## HfTaW4 (space group Cmmm)
PET-OMAD-S (machine-learned potential) results
volume of the unit cell: 200.5 Å³
number of atoms in the cell: 12

## CoTe (space group P63/mmc)
vdW-DF-cx results
unit-cell volume: 69.88 Å³
number of formula units Z: 2

## diamond cubic elemental silicon
DFT-PBE results
unit-cell volume: 163.6 Å³
number of atoms in the cell: 8
volume per atom: 20.45 Å³

## Ho5In3 (space group I4/m)
DFT-r2SCAN results
conventional cell volume: 2262 Å³
number of atoms in the cell: 80
volume per atom: 28.28 Å³

## SnGe3Se3Te (space group Pm)
rev-vdW-DF2 results
unit-cell volume: 206.5 Å³
number of atoms in the cell: 8

## Pb5S3Te2 (space group I-4m2)
MACE-MPA-0 (machine-learned potential) results
cell volume (20 atoms): 739.1 Å³

## MnCo3 (space group P63/mmc)
DFT-PBEsol results
volume of the unit cell (8 atoms): 79.82 Å³

## PmAu5Zn (space group I-4m2)
DFT-r2SCAN results
cell volume V (14 atoms): 267.0 Å³
volume per atom: 19.07 Å³

## Li3Pr2Mg5Bi6 (space group R3m)
DFT-r2SCAN results
unit-cell volume (hexagonal axes): 1355 Å³
number of atoms in the cell: 48

## ScHfAu4Si2 (space group Amm2)
DFT-PBEsol results
conventional cell volume (16 atoms): 273.8 Å³

## A15 V3As
DFT-PBEsol results
unit cell volume: 102.2 Å³
number of formula units Z: 2
volume per atom: 12.78 Å³

## In4S3 (space group P42/m)
DFT-r2SCAN results
unit cell volume: 782.0 Å³
number of atoms in the cell: 28

## Cu4Zn3Al (space group Im-3m)
DFT-r2SCAN results
unit cell volume: 200.5 Å³
number of atoms in the cell: 16

## YNiAl3 (space group Pnma)
DFT-PBE results
cell volume (Z = 4): 351.0 Å³

## Be3TeSe2 (space group Imm2)
r²SCAN+rVV10 results
unit cell volume (12 atoms): 225.2 Å³

## FeNb4S8 (space group C2/m)
r²SCAN+rVV10 results
volume of the unit cell (Z = 2): 466.2 Å³
volume per atom: 17.93 Å³

## KAlO2 (space group Fd-3m)
DFT-PBE results
unit-cell volume: 526.8 Å³
number of formula units Z: 8
volume per atom: 16.46 Å³

## Hf3C (space group Immm)
DFT-HSE06 results
conventional cell volume: 147.1 Å³
number of formula units Z: 2

## indium(II) sulfide (InS) (space group P42/m)
DFT-HSE06 results
cell volume V (8 atoms): 269.4 Å³

## HfCl4 (space group P2/c)
PBE+D3(BJ) results
volume of the unit cell (10 atoms): 272.8 Å³

## Ba2SrMgTe4 (space group P2/m)
DFT (LDA) results
volume of the unit cell: 283.3 Å³
number of formula units Z: 1
volume per atom: 35.41 Å³

## Ba2NCl (space group R-3m)
DFT-r2SCAN results
cell volume (hexagonal axes, Z = 3): 332.9 Å³

## Na2CoSe2 (space group Ibam)
DFT-r2SCAN results
conventional cell volume (20 atoms): 458.2 Å³
volume per atom: 22.91 Å³

## CaZnGa (space group Imm2)
DFT-PBEsol results
volume of the unit cell: 241.6 Å³
number of atoms in the cell: 12

## La2Pd2SiAs (space group P-6m2)
PET-OMAD-S (machine-learned potential) results
volume of the unit cell: 129.9 Å³
number of formula units Z: 1

## Ba3Ru2P4 (space group Pnma)
DFT-r2SCAN results
volume of the unit cell: 926.6 Å³
number of atoms in the cell: 36

## ThCr2Si2-type LaPd2As2
DFT-r2SCAN results
volume of the conventional unit cell: 195.9 Å³
number of formula units Z: 2

## Yb2BeSi2O7 (space group P-421m)
DFT-r2SCAN results
volume of the conventional unit cell (Z = 2): 277.2 Å³
volume per atom: 11.55 Å³

## WBr2Cl2 (space group P2/c)
DFT-r2SCAN results
volume of the unit cell: 298.4 Å³
number of atoms in the cell: 10
volume per atom: 29.84 Å³

## Hf3GeO8 (space group Pca21)
DFT-HSE06 results
volume of the unit cell: 512.6 Å³
number of atoms in the cell: 48

## ZrNb2N3 (space group R32)
r²SCAN+D3(BJ)-ATM results
volume of the conventional unit cell (hexagonal axes, 36 atoms): 396.5 Å³

## Pb2S (space group P63/mmc)
r²SCAN+rVV10 results
volume of the conventional unit cell (Z = 2): 160.7 Å³